Calculated properties

Task: estimate the r2SCAN+D4 result for Zr2AsTe2 (R-3m).
Answer: cell volume (hexagonal axes) 397.5 Å³ and number of formula units Z 3

Q: What does DFT (LDA) give for cubic LiTaPtCd (F-43m)?
A: The cell volume (Z = 4) is 242.2 Å³.

Task: estimate the DFT-HSE06 result for hexagonal LaRu2Ga3 (P6/mmm).
Answer: cell volume (6 atoms) 107.4 Å³

Task: estimate the DFT-PBE result for Be2Cd2Se3Te (Pmm2).
Answer: cell volume 195.2 Å³ and number of atoms in the cell 8

Task: estimate the DFT-PBEsol result for monoclinic Er4HgSn4Se11 (C2/m).
Answer: cell volume 1043 Å³ and number of atoms in the cell 40

Q: What does MACE-MPA-0+D3(BJ) (machine-learned potential) give for monoclinic LaP5 (P21/m) (remark: doubtful: it relaxed to a cell whose proportions differ from the given one's by over 8%)?
A: The cell volume is 229.5 Å³ and the number of formula units Z is 2.

Q: What does DFT-r2SCAN give for LaPtSi (I41md)?
A: The cell volume (12 atoms) is 266.6 Å³.

Q: What does DFT-r2SCAN give for ZrTi2Pd5 (Imm2)?
A: The cell volume is 515.6 Å³, the number of atoms in the cell is 32 and the volume per atom is 16.11 Å³.

Task: estimate the MS1 result for cubic La3CSb (Pm-3m).
Answer: cell volume 138.1 Å³ and number of atoms in the cell 5

Q: What does DFT-r2SCAN give for Ag16PbMg7O32 (I-4)?
A: The cell volume (Z = 2) is 1299 Å³.

Task: estimate the DFT-PBEsol result for tetragonal Ti2NbSb (P4/mmm).
Answer: cell volume 70.32 Å³, number of formula units Z 1 and volume per atom 17.58 Å³

Q: What does DFT-r2SCAN give for cubic Th3Ni3Bi4 (I-43d)?
A: The cell volume is 940.8 Å³, the number of atoms in the cell is 40 and the volume per atom is 23.52 Å³.

Task: estimate the MACE-MPA-0 (machine-learned potential) result for B32 NaIn.
Answer: cell volume (Z = 8) 413.6 Å³

Task: estimate the r2SCAN+rVV10 result for Ca4(O2)F6 (P63/mmc).
Answer: cell volume 321.1 Å³ and number of atoms in the cell 24

Task: estimate the DFT-r2SCAN result for monoclinic Ga4P3N (Cm).
Answer: cell volume (Z = 2) 287.5 Å³

Q: What does PBE+D3 give for monoclinic BiSb (P21/m)?
A: The cell volume (4 atoms) is 134.3 Å³.

Task: estimate the DFT-PBEsol result for Th3P4-type Nd3Te4.
Answer: cell volume 826.6 Å³, number of formula units Z 4 and volume per atom 29.52 Å³

Task: estimate the r2SCAN+U result for PuTa4O11 (P6322).
Answer: cell volume 418.2 Å³ and number of formula units Z 2

Task: estimate the PET-MAD-S 1.6 (machine-learned potential) result for tetragonal BeCdSi2P4 (I-4).
Answer: cell volume 303.7 Å³, number of atoms in the cell 16 and volume per atom 18.98 Å³

Task: estimate the DFT-r2SCAN result for Mg6PtO8 (Pmmm).
Answer: cell volume (Z = 1) 151.8 Å³

Q: What does r2SCAN+rVV10 give for Pb2BrCl3 (Pn-3m)?
A: The cell volume is 351.5 Å³ and the number of formula units Z is 2.

Task: estimate the GFN1-xTB (tight binding) result for tetragonal Ge3C (P-4m2).
Answer: cell volume (4 atoms) 73.12 Å³ and volume per atom 18.28 Å³

Task: estimate the DFT-r2SCAN result for monoclinic Y2Co2CSn2 (C2/m).
Answer: cell volume 260.5 Å³ and number of formula units Z 2

Q: What does DFT-PBEsol give for tetragonal BaCuSn2Ge (I4mm)?
A: The cell volume is 239.7 Å³ and the number of atoms in the cell is 10.